MACE-MPA-0 (machine-learned potential) predicts that Mg2GeO4 [P-3m1, #164] has a unit cell volume (Z = 2) of 159.4 Å³ and a volume per atom of 11.39 Å³. PET-OMat-S (machine-learned potential) gives LuMgF5 [C2/c, #15] a unit cell volume (28 atoms) of 388.8 Å³. DFT-HSE06 predicts that BaMg2AsBi [Cm, #8] has a unit cell volume (10 atoms) of 303.6 Å³. GAM gives Zr2CoIn8 [P4/mmm, #123] a unit cell volume of 244.3 Å³, a number of formula units Z of 1 and a volume per atom of 22.21 Å³. MACE-MPA-0 (machine-learned potential) gives Ti2VB6 [P6/mmm, #191] a unit cell volume (Z = 1) of 74.68 Å³. SOGGA gives CoCu [P63/mmc, #194] a unit cell volume of 43.13 Å³ and a number of formula units Z of 2. r2SCAN+rVV10 predicts that In3GaN4 [P3m1, #156] has a unit cell volume of 115.3 Å³ and a number of formula units Z of 1. HSE06+D3 gives Tl6SeI4 [P4/mnc, #128] a unit cell volume of 776.6 Å³ and a number of formula units Z of 2. DFT (LDA) predicts that NbIr2 [Fd-3m, #227] has a unit cell volume (24 atoms) of 375.7 Å³ and a volume per atom of 15.65 Å³. r2SCANh predicts that Ca2Mg5Si8O22(OH)2 [C2/m] has a unit cell volume (Z = 2) of 901.2 Å³. SevenNet-l3i5 (machine-learned potential) predicts that thortveitite-type Sc2Ge2O7 has a unit cell volume of 283.0 Å³ and a number of formula units Z of 2. DFT-HSE06 predicts that Rb2SiP2 [Ibam] has a unit cell volume of 599.8 Å³, a number of formula units Z of 4 and a volume per atom of 29.99 Å³. GFN1-xTB (tight binding) gives AlB3N2As2 [P3m1, #156] a unit cell volume of 90.47 Å³ and a number of atoms in the cell of 8. rVV10 gives antiperovskite Cr3PtN (remark: not the ground state; doubtful) a unit cell volume of 57.76 Å³ and a number of formula units Z of 1. rVV10 predicts that B2Cl3I3 [P-6, #174] has a unit cell volume of 267.2 Å³ and a number of formula units Z of 1. DFT-PBEsol gives La2ScAlO6 [P4/mmm, #123] a unit cell volume of 119.0 Å³ and a number of atoms in the cell of 10. DFT-PBEsol gives TiNi5 [F-43m, #216] a unit cell volume (24 atoms) of 271.5 Å³. DFT-PBEsol gives rhombohedral BaTiO3 a unit cell volume (hexagonal axes) of 190.4 Å³, a number of atoms in the cell of 15 and a volume per atom of 12.69 Å³. DFT-r2SCAN predicts that CuS2 [Pbcn, #60] has a unit cell volume (12 atoms) of 199.4 Å³. DFT-r2SCAN predicts that Sr2ZnPBi [Cmc21, #36] has a unit cell volume (Z = 4) of 584.4 Å³. DFT-r2SCAN gives Be2SiC2 [P42/nmc] a unit cell volume (10 atoms) of 82.20 Å³ and a volume per atom of 8.220 Å³. DFT (LDA) gives VNbN2 [P3m1] a unit cell volume (Z = 1) of 45.85 Å³ and a volume per atom of 11.46 Å³. DFT-r2SCAN predicts that Mg2Zn2SSe3 [R3m, #160] has a unit cell volume (hexagonal axes) of 565.9 Å³ and a number of formula units Z of 3. r2SCAN+rVV10 gives Cs2NaGaF6 [R-3m] a unit cell volume (hexagonal axes, Z = 6) of 987.0 Å³.